With r2SCAN meta-GGA, we obtain for Na8Al6Si6O25 (space group P23, #195) a volume of the unit cell of 700.6 Å³ and a number of formula units Z of 1.
Calculations on MgScCu (space group P-62m) with optB86b-vdW yield a unit-cell volume (9 atoms) of 166.1 Å³.
Calculations on Al3PAsSb (space group Cm, #8) with PBE+D3(BJ) yield a volume of the conventional unit cell of 578.2 Å³ and a number of formula units Z of 4.
Calculations on Sr2SnWO6 (space group P63/mcm, #193) with r2SCAN meta-GGA yield a cell volume V of 389.8 Å³, a number of formula units Z of 2 and a volume per atom of 19.49 Å³.
With r2SCAN meta-GGA, we obtain for Fe (space group Fm-3m) (remark: doubtful) a unit cell volume (4 atoms) of 39.69 Å³.
Calculations on W6CdSiSe6 (space group P-6, #174) with DFT (PBE) yield a unit cell volume of 282.2 Å³, a number of formula units Z of 1 and a volume per atom of 20.15 Å³.
With r2SCAN meta-GGA, we obtain for HfTiGe (space group P4/nmm, #129) a cell volume V of 105.7 Å³, a number of formula units Z of 2 and a volume per atom of 17.62 Å³.
Calculations on Mg4IrCuSn2 (space group P-6m2) with r2SCAN meta-GGA yield a cell volume V of 154.0 Å³, a number of atoms in the cell of 8 and a volume per atom of 19.25 Å³.
With r²SCAN+U, we obtain for Sr2NiIrO6 (space group P21/c, #14) a cell volume V of 243.6 Å³ and a number of atoms in the cell of 20.
With rev-vdW-DF2, we obtain for Nb2Pt2Se5Te3 (space group Pm, #6) a volume of the unit cell (12 atoms) of 277.7 Å³.
With r2SCAN meta-GGA, we obtain for Tl4SrS3 (space group I4/mcm, #140) a unit cell volume of 872.3 Å³ and a number of formula units Z of 4.
With HSE06 hybrid DFT, we obtain for BaCa2Al (space group Cmcm, #63) a conventional cell volume of 650.1 Å³ and a number of formula units Z of 4.
With r2SCAN meta-GGA, we obtain for Cu6AgSn (space group P-6m2) a volume of the unit cell of 107.5 Å³ and a number of formula units Z of 1.
With r²SCAN+rVV10, we obtain for In2Te (space group P-3m1) a volume of the unit cell (Z = 1) of 90.42 Å³.
Calculations on CuGaW2O6 (space group R3, #146) with r2SCAN meta-GGA yield a unit cell volume (hexagonal axes, 30 atoms) of 313.0 Å³.
Calculations on MoSTe (space group Pmmn) with MACE-MPA-0+D3(BJ) (machine-learned potential) yield a volume of the conventional unit cell (12 atoms) of 261.3 Å³.
With r²SCAN+rVV10, we obtain for RaBa2Sb2 (space group Pnma, #62) a cell volume of 892.6 Å³, a number of formula units Z of 4 and a volume per atom of 44.63 Å³.
With BLYP, we obtain for Ti3BC3 (space group P4/mmm, #123) a volume of the unit cell of 72.62 Å³ and a number of formula units Z of 1.
Calculations on KNaZrF6 (space group P312, #149) with DFT (PBE) yield a unit cell volume (Z = 1) of 151.4 Å³.
With EAM (force field), we obtain for NiMo5 (space group Cmmm, #65) a volume of the conventional unit cell of 181.9 Å³ and a number of atoms in the cell of 12.
With DFT (PBEsol), we obtain for Ba5Sr4Mg (space group P4/mmm, #123) a cell volume of 526.7 Å³ and a number of atoms in the cell of 10.
Calculations on Nb4MoN5 (space group R-3m) with DFT (PBEsol) yield a volume of the conventional unit cell (hexagonal axes) of 311.3 Å³ and a number of atoms in the cell of 30.
Calculations on Mn4Pt5Ga (space group Amm2, #38) with DFT (PBE) yield a cell volume of 294.8 Å³ and a number of formula units Z of 2.
With SevenNet-l3i5 (machine-learned potential), we obtain for Na2ZnSe2 (space group P21/c) a unit cell volume (Z = 4) of 498.7 Å³ and a volume per atom of 24.93 Å³.
Calculations on IrGe (space group F-43m, #216) with r2SCAN meta-GGA yield a unit-cell volume (8 atoms) of 164.6 Å³.
With SevenNet-0 (machine-learned potential), we obtain for antiferrodistortive STO a unit cell volume of 245.1 Å³ and a number of formula units Z of 4.
Calculations on SrGeSeS (space group Pmc21, #26) with r²SCAN+rVV10 yield a unit-cell volume of 194.3 Å³ and a number of atoms in the cell of 8.
With r²SCAN+rVV10, we obtain for CsYZnTe3 (space group Cmcm) a cell volume V (Z = 4) of 853.7 Å³ and a volume per atom of 35.57 Å³.
With r²SCAN+SOC, we obtain for Ti4MoWAl6 (space group C2/m, #12) a volume of the unit cell of 374.6 Å³ and a number of formula units Z of 2.
With r2SCAN meta-GGA, we obtain for Y2Pt3Ga5 (space group Cmc21, #36) a unit-cell volume of 718.0 Å³ and a number of formula units Z of 4.
With SOGGA11, we obtain for Sr2Ca2Pt2Pd (space group R3m, #160) a unit-cell volume (hexagonal axes, 21 atoms) of 588.5 Å³.
Calculations on VWSi4 (space group P4/mmm, #123) with PET-MAD-S 1.6 (machine-learned potential) yield a volume of the unit cell of 77.00 Å³, a number of formula units Z of 1 and a volume per atom of 12.83 Å³.